First-principles data

- TiN: vdW-DF3-opt2 bulk modulus B 293 GPa [measured: bulk modulus 318 GPa (rock-salt)]
- BaAg₂S₂ (No. 164), Hᵢ, growth conditions giving the lowest defect formation energy: r²SCAN with HSE06 band edges formation energy (E_F = E_g/2) 1.19 eV
- Hf₄ZrS₉Te (No. 156), +1.5% axial strain in the [112̄0] direction: rVV10 minimum optical phonon frequency ω_min at the Γ point (imaginary modes negative) 12.56 cm^-1
- Cs₇Co₄Se₈ (No. 15): r²SCAN+rVV10 total magnetic moment per atom 0.00 μB/atom
- Y₄CoAu₃ (No. 123): r²SCAN Co-site V_zz 1.43 ×10²¹ V/m², cobalt electric field gradient (EFG) asymmetry parameter 0.00, absolute value of the nuclear quadrupole coupling constant of cobalt 14.5 MHz, highest zero-field quadrupole resonance frequency of the Co nuclei 3.12 MHz
- HfAu (No. 129): PBEsol minimum optical phonon frequency ω_min at the Γ point (imaginary modes negative) 97.40 cm^-1
- TiV₂Fe (No. 71): r²SCAN average DOS within approximately ±0.2 eV of the Fermi level 0.559 states/eV per atom, mean Fermi velocity ⟨v_F⟩ 4.490 10⁵ m/s, Voigt–Reuss–Hill shear modulus 91.52 GPa, E_Hill 238.0 GPa, Poisson's ratio (Voigt–Reuss–Hill average) 0.300, longitudinal sound velocity v_l (polycrystalline) 6.985 km/s
- TiNi₃Si₄ (No. 26), V_{Ni}× (8-fold site), 32-atom host supercell, chemical potentials taken from the elemental phases: PBEsol formation enthalpy 1.84 eV